According to r²SCAN+rVV10, orthorhombic Ba$_4$Hg (Immm) has a unit cell volume of 520.3 Å³ and a number of atoms in the cell of 10.
At the DFT (PBE) level, half-Heusler TiPtGe (F$\bar{4}$3m) shows a unit cell volume (12 atoms) of 215.8 Å³.
According to MACE-MPA-0 (machine-learned potential), orthorhombic YbI$_2$ (Pnnm) has a unit cell volume of 247.9 Å³ and a number of atoms in the cell of 6.
According to MACE-MPA-0 (machine-learned potential), Al3NPAs (P3m1) has a unit cell volume (Z = 1) of 106.5 Å³.
At the DFT-LDA level, tetragonal K$_2$BrI (P4/mmm) shows a unit cell volume of 123.9 Å³, a number of formula units Z of 1 and a volume per atom of 30.97 Å³.
According to r2SCAN meta-GGA, monoclinic Lu$_9$Fe$_5$C$_9$ (P2$_1$/m) has a unit cell volume (46 atoms) of 659.2 Å³.
According to r²SCAN+rVV10, tetragonal U$_8$PtSb$_8$Te$_7$ (I4mm) has a unit cell volume of 1357 Å³, a number of atoms in the cell of 48 and a volume per atom of 28.27 Å³.
At the MACE-MPA-0 (machine-learned potential) level, orthorhombic SrYCo$_4$C$_4$ (F222) shows a unit cell volume of 462.8 Å³, a number of atoms in the cell of 40 and a volume per atom of 11.57 Å³.
According to DFT (PBEsol), Mg3RuNi2In3 (P-62m) has a unit cell volume (Z = 1) of 151.6 Å³.
At the HSE06 hybrid DFT level, Li3NbO4 (Pnma) shows a unit cell volume (Z = 4) of 372.5 Å³.
According to EAM (force field), L12 Pd$_3$Au has a unit cell volume of 61.09 Å³, a number of atoms in the cell of 4 and a volume per atom of 15.27 Å³.
According to HSE06 hybrid DFT, monoclinic ScHO (P2$_1$/c) has a unit cell volume (12 atoms) of 133.0 Å³.
At the r2SCAN meta-GGA level, tetragonal CaLa$_2$Mg$_5$ (I4/mmm) shows a unit cell volume of 462.4 Å³ and a number of atoms in the cell of 16.
At the PET-OMat-S (machine-learned potential) level, monoclinic Hg$_2$GaAlCl$_4$ (Cm) shows a unit cell volume of 551.1 Å³, a number of formula units Z of 2 and a volume per atom of 34.44 Å³.
At the WC level, trigonal BAlN$_2$ (P3m1) shows a unit cell volume (4 atoms) of 33.08 Å³.
At the r2SCAN meta-GGA level, tetragonal ScNiC$_2$ (P4/nmm) shows a unit cell volume of 81.28 Å³, a number of atoms in the cell of 8 and a volume per atom of 10.16 Å³.
At the r²SCAN+rVV10 level, orthorhombic RbKHg$_2$F$_6$ (Pmc2$_1$) shows a unit cell volume (20 atoms) of 348.0 Å³.
According to DFT (PBEsol), AgBeAs (P63/mmc) has a unit cell volume (6 atoms) of 94.61 Å³.
According to DFT (PBEsol), double perovskite Ba$_2$CaWO$_6$ (Fm$\bar{3}$m) has a unit cell volume (Z = 4) of 585.6 Å³.
At the r2SCAN meta-GGA level, tetragonal KRh$_2$As$_2$ (I4/mmm) shows a unit cell volume of 214.7 Å³, a number of formula units Z of 2 and a volume per atom of 21.47 Å³.
At the optPBE-vdW level, cubic BaMgIn$_2$ (Fm$\bar{3}$m) shows a unit cell volume of 498.1 Å³, a number of atoms in the cell of 16 and a volume per atom of 31.13 Å³.
At the PET-OMAD-S (machine-learned potential) level, orthorhombic CsKZnSn (Ama2) shows a unit cell volume of 613.4 Å³ and a number of formula units Z of 4.
According to r²SCAN+rVV10, tetragonal CaSn$_4$Te$_5$ (I4/mmm) has a unit cell volume (20 atoms) of 638.4 Å³.
At the DFT (PBEsol) level, beta-Zr$_2$N$_2$S shows a unit cell volume of 142.4 Å³ and a number of atoms in the cell of 10.